First-principles data

crystal; symmetry; system; measured; functional; remark; result
SrCo2SiGe; I4mm; on the lattice of SrRh2SiGe; -; PBEsol+DMFT; -; electronic heat capacity coefficient γ 22.545 mJ/(mol K²)
CoIr3; Imm2; (100) surface plane, t_film = 6.7 Å; -; PBEsol+DMFT; -; electronic heat capacity coefficient γ 32.876 mJ/(mol K²)
Al2Co4MoTa; P4/mmm; +1.5% biaxial strain parallel to (001), zero out-of-plane strain; -; PBEsol+DMFT; -; electronic heat capacity coefficient γ 65.344 mJ/(mol K²)
Pt3DyB; P4mm; -; -; r²SCAN; 4f levels left out; "energy above hull 0.0 meV/atom; states at Fermi level 0.16 per eV per atom; unenhanced Sommerfeld coefficient 1.85 mJ/(mol K²); density 16 g/cm³; formation energy with spin-orbit coupling -0.991 eV/atom"
Mn2DyGe2; I4/mmm; -; -; r²SCAN; -; "energy above hull 0.0 meV/atom; states at Fermi level 0.50 per eV per atom; unenhanced Sommerfeld coefficient 5.85 mJ/(mol K²); density 7.72 g/cm³; net moment without 4f moments 0.00 μB per formula unit"
TiPd2; I4/mmm; -; -; PBEsol+DMFT; -; electronic heat capacity coefficient γ 5.202 mJ/(mol K²)
Pd3Zr3Sb4; I-43d; -; -; r²SCAN; -; "vibrational entropy (50 K) 45 J/(mol K); vibrational entropy (100 K) 142 J/(mol K); vibrational entropy (200 K) 288 J/(mol K); vibrational entropy (298 K) 381 J/(mol K); vibrational entropy (600 K) 552 J/(mol K); vibrational entropy (1000 K) 679 J/(mol K)"
CoPt2Zn; Cmmm; -; -; r²SCAN; -; "energy above hull 24 meV/atom; cohesive energy 4.75 eV/atom; states at Fermi level 0.42 per eV per atom; unenhanced Sommerfeld coefficient 3.92 mJ/(mol K²); density 15.46 g/cm³; formation energy with spin-orbit coupling -0.339 eV/atom"
RhRuNi2; Cm; -; -; r²SCAN; -; "energy above hull 94 meV/atom; cohesive energy 5.17 eV/atom; states at Fermi level 1.02 per eV per atom; unenhanced Sommerfeld coefficient 9.64 mJ/(mol K²); density 11.01 g/cm³"
VTi2O5; Cmcm; -; -; r²SCAN+U; -; "energy above hull 32 meV/atom; states at Fermi level 0.21 per eV per atom; unenhanced Sommerfeld coefficient 3.92 mJ/(mol K²); density 4.06 g/cm³"
NbAl; Cmmm; -; -; PBEsol+DMFT; -; electronic heat capacity coefficient γ 2.346 mJ/(mol K²)
NbFeAl; Amm2; -; -; PET-OMat, by thermodynamic integration; -; "melting point by a universal potential 1405 K; heat of fusion by a universal potential 65.7 kJ/mol; change of volume on melting by a universal potential 4.2 %"
Sc3Rh2; -; (0001) film, about 11 Å thick, with Zr for the outermost Sc; -; PBEsol+DMFT; -; electronic heat capacity coefficient γ 10.735 mJ/(mol K²)
AuSnF3; P-1; -; -; PET-MAD, harmonic, on a structure that the potential relaxed and DFT didn't; -; "ratio of the lowest phonon gap's upper edge to its lower (1 if there is no gap) by a learned potential 1.31; zero-point energy by a learned potential 40.5 meV per atom; vibrational entropy at 298 K by a learned potential 165.0 J/(mol K)"
AlSb; P42/mnm; -; AlSb (zincblende, F-43m): heat capacity 48.4 J/(mol K); r²SCAN+rVV10; -; "isochoric heat capacity (50 K) 15.6 J/(mol K); isochoric heat capacity (100 K) 28.0 J/(mol K); isochoric heat capacity (200 K) 41.0 J/(mol K); isochoric heat capacity (298 K) 45.4 J/(mol K); isochoric heat capacity (600 K) 48.8 J/(mol K); isochoric heat capacity (1000 K) 49.4 J/(mol K)"
VSbSe; C2/m; -; -; r²SCAN+rVV10; -; "energy above hull 211 meV/atom; cohesive energy 3.98 eV/atom; states at Fermi level 0.38 per eV per atom; unenhanced Sommerfeld coefficient 2.70 mJ/(mol K²); density 5.93 g/cm³; formation energy with spin-orbit coupling -0.498 eV/atom"